Sr2Ir2CuSi3 (space group Amm2), neutral Cu-on-Si antisite (next to 4 Ir and 1 Si), 32-atom cell / r2SCAN / average outward displacement of the defect's nearest neighbors 0.050 Å / maximum atomic displacement in the host lattice 0.095 Å
KTmCdBr6 (space group P-31c) / r²SCAN+rVV10 shifted to the HSE06 gap (remark: 4f levels left out) / optical absorption edge at 1 μm⁻¹ (direct transitions only) 4.78 eV / theoretical optical absorption onset relative to E<sub>g</sub> 0.05 eV / optical absorption edge at 10 μm⁻¹ (direct transitions only) 5.13 eV / direct absorption coefficient at 589 nm 0.00 per μm / theoretical maximum power conversion efficiency of a 0.5 μm thick solar cell from direct absorption 0.0 %